DFT results

formula; space group; method; result
tetragonal NbTiY2Si2; #115; r²SCAN; "Bader partial charge averaged over Y sites 1.53 e; Bader partial charge averaged over Ti sites 1.04 e; Bader partial charge averaged over Nb sites 0.13 e; Bader partial charge averaged over Si sites -2.12 e"
In9Sn2Bi; P4/mmm; r²SCAN; "Bader partial charge averaged over In sites 0.06 e; Bader partial charge averaged over Sn sites -0.15 e; Bader partial charge averaged over Bi sites -0.28 e"
orthorhombic CuLa2Si3; #44; r²SCAN; "Bader partial charge averaged over La sites 1.46 e; Bader partial charge averaged over Cu sites -0.57 e; Bader partial charge averaged over Si sites -0.78 e"
tetragonal Zn4PdBa2Ge3; #115; r²SCAN; "Bader partial charge averaged over Ba sites 1.24 e; Bader partial charge averaged over Pd sites -0.65 e; Bader partial charge averaged over Zn sites 0.13 e; Bader partial charge averaged over Ge sites -0.78 e"